First-principles data

compound	space group	case	functional	remark	result
ordered PbZr0.75Ti0.25O3	P1	Nb_Zr center, position 1a, x/a = 0.14, y/b = 0.69, z/c = 0.37	r²SCAN with HSE06 band edges	-	unpaired electron count at charge +1 0.00; unpaired electron count at charge 0 1; unpaired electron count at charge -1 2
SrMg2N2	P-3m1	Mg_i center	r²SCAN with HSE06 band edges	further charges may be stable	ε(+/2+) − Ev 2.86 eV; Ec − ε(+/2+) 0.05 eV; ε(0/+) − Ev 2.90 eV; donor ionization energy (0/+) 0.01 eV
rutile-type FeF2	-	-	r²SCAN+U	-	hole effective mass along the c axis 17 mₑ
NbBS	P-3m1	-	r²SCAN+rVV10	-	Nb 4d projected DOS at the Fermi level (states/eV per Nb atom) 0.44; B 2p projected DOS at the Fermi level (states/eV per B atom) 0.046; S 3p projected DOS at the Fermi level (states/eV per S atom) 0.097
Li2SnF6	P42/mnm	(001) surface, 18.4 Å film	MS-PBEl	-	CBM depth below vacuum 2.75 eV
CdTe3	Im-3m	-	r²SCAN+rVV10	-	formation energy per atom -0.19 eV/atom
MoOCl3	P2_1/c	-	r²SCAN+U+rVV10	-	constant-volume specific heat (Cv, 298 K) 0.496 J/g·K
Hf2Zr2C3(100) surface	C2/m	Zr-terminated, with Hf beneath	r²SCAN	-	electron work function 4.60 eV
ScTi2P	Cmcm	-	r²SCAN	-	wavelength of the dip in R(λ) 470 nm; reflectance at the dip 42 %
In7P3As3Sb	Imm2	[100], [001] shear strain component = +2.25%	evGW@r²SCAN	-	calculated smallest direct gap 0.603 eV
TiP2S6	Fdd2	-	r²SCAN	-	electron polaron coupling constant α 2.33; conduction-band polaron binding energy 103 meV; Fröhlich polaron coupling constant for holes 1.73; Eb (hole polaron) 76 meV
C14H13NO	Pc	-	r²SCAN+rVV10 shifted to the HSE06 gap	-	calculated absorption edge offset above Eg 0.04 eV; direct absorption onset at α = 10 μm⁻¹ 3.23 eV; linear absorption coefficient (direct transitions, 589 nm) 0.00 per μm
BaPdCl6	C2/c	-	r²SCAN+rVV10 shifted to the HSE06 gap	-	c-axis refractive index at 589 nm 2.34; refractive index along a* (λ = 589 nm) 2.48; index of refraction for b-polarized light (589 nm) 2.57
Zr2Zn3	Fdd2	-	r²SCAN	-	average Bader volume of Zr 16.6 Å^3; average Bader volume of Zn 18.4 Å^3
NbRuMo2	F-43m	-	PBEsol	-	wavenumber of the lowest-lying optical phonon at the Brillouin zone centre (negative if imaginary) 112.5 cm⁻¹
In2ClF2	I4/mmm	-	G0W0@r²SCAN	-	Fermi-level band narrowing in r2SCAN-based single-shot GW -11 %; occupied quasiparticle bandwidth from one-shot GW on r2SCAN 8.58 eV; Z(EF) from r2SCAN-based G0W0 0.58
Heusler Rh2CuSn	Fm-3m	dilute Ru solute	r²SCAN	it replaces Rh; with a chemical potential of -0.49 eV for the replaced atom	enthalpy of dissolution of the solute from its elemental form 0.57 eV
ScAs/InP(001) stack	-	-	r²SCAN with HSE06 band edges	this method failed a lab check: a barrier's change between two contacts on one III–V crystal; this method failed a lab check: a barrier's change between two nitrides or other such compounds on Si or Ge	n-SBH 0.43 eV; p-SBH 0.90 eV
Cu2ZnGeTeS3	Cm	-	HSE06	-	net spin moment 0.00 μB per atom
La6RuZn2	Amm2	-	r²SCAN	-	atomic volume 29.1 Å³/atom
Zr4N5H	I4	-	r²SCAN	-	formation energy per atom -1.65 eV/atom
Ti5H4S2	I4/mmm	-	PBEsol	-	net spin moment 0.00 μB per atom
ZnCrIrO6	P4_2nm	-	r²SCAN	-	square root of the per-axis mean-square displacement (MSD) of Zn at 0 K 0.040 Å; square root of the per-axis mean-square displacement (MSD) of Cr at 0 K 0.037 Å; square root of the per-axis mean-square displacement (MSD) of Ir at 0 K 0.025 Å; square root of the per-axis mean-square displacement (MSD) of O at 0 K 0.053 Å
NaOsF8	P4/nmm	-	HSE06	-	calculated energy gap 2.82 eV